First-principles data

| compound | space group | method | result |
|---|---|---|---|
| AtO5V | Cc | r²SCAN+rVV10 shifted to the HSE06 gap | RI (589 nm, ⊥ bc plane) 2.45; real part of the refractive index for E ∥ b at 589 nm 2.78; n (E ∥ c, λ = 589 nm) 2.85 |
| ReNClF5 | P21/m | r²SCAN+rVV10 shifted to the HSE06 gap | real part of the refractive index for E ∥ b at 589 nm 1.68; refractive index at 589 nm in a direction 32° from the a axis 1.70; RI at 589 nm (34° from the c axis) 2.57 |
| BGaO4Sr | Pbam | r²SCAN shifted to the HSE06 gap | refractive index along the a axis at 589 nm 1.61; real part of the refractive index for E ∥ b at 589 nm 1.62; n (E ∥ c, λ = 589 nm) 1.65 |
| GaSbS3 | Pnma | r²SCAN+rVV10 shifted to the HSE06 gap | refractive index along the a axis at 589 nm 3.18; real part of the refractive index for E ∥ b at 589 nm 3.42; n (E ∥ c, λ = 589 nm) 3.06 |
| C15H20BrNO3 | P21 | r²SCAN+rVV10 shifted to the HSE06 gap | RI at 589 nm (11° from the c axis) 1.59; real part of the refractive index for E ∥ b at 589 nm 1.72; refractive index at 589 nm in a direction 29° from the a axis 1.82 |
| C12H18N2O2 | C2/c | r²SCAN+rVV10 shifted to the HSE06 gap | real part of the refractive index for E ∥ b at 589 nm 1.59; RI at 589 nm (54° from the c axis) 1.80; refractive index at 589 nm in a direction 24° from the a axis 1.84 |
| Hf3O8Pb | P2 | r²SCAN shifted to the HSE06 gap | real part of the refractive index for E ∥ b at 589 nm 2.12; refractive index along the a axis at 589 nm 2.16; n (E ∥ c, λ = 589 nm) 2.19 |
| BaHfS6U | P-31c | r²SCAN+rVV10 shifted to the HSE06 gap | ordinary index no at 589 nm (E ⊥ c) 2.86; n (E ∥ c, λ = 589 nm) 2.59 |